Computed values

At the DFT-PBEsol level, the magnesium beryllium telluride Mg3BeTe4 (P-43m) shows a unit cell volume (8 atoms) of 241.7 Å³.

At the r2SCAN+D3(BJ)-ATM level, Zr2N2O (I4/mmm) shows a volume of the conventional unit cell (Z = 2) of 177.1 Å³ and a volume per atom of 17.71 Å³.

At the DFT-r2SCAN level, rock-salt YN shows a unit cell volume of 117.3 Å³ and a number of atoms in the cell of 8.

According to PBE+U, the magnesium manganese vanadium oxide Mg3MnV8O16 (Cm) has a volume of the conventional unit cell of 634.5 Å³, a number of formula units Z of 2 and a volume per atom of 11.33 Å³.